According to DFT (PBEsol), rock-salt CdTe (Fm-3m) has a unit cell volume (Z = 4) of 216.4 Å³ and a volume per atom of 27.06 Å³.
At the HSE06+D3 level, K2O (Fm-3m) shows a volume of the unit cell (12 atoms) of 243.0 Å³.
At the DFT (PBEsol) level, Bi2 P1 Y3 (P-3m1, no. 164) shows a cell volume of 163.2 Å³, a number of atoms in the cell of 6 and a volume per atom of 27.20 Å³.
At the vdW-DF3-opt2 level, WPtNi (I4mm) shows a unit cell volume of 82.89 Å³ and a number of atoms in the cell of 6.